Within r²SCAN, NbO(AsO4) in Cc, #9 is found to have an electronic contribution to the dielectric constant from r2SCAN of 3.85.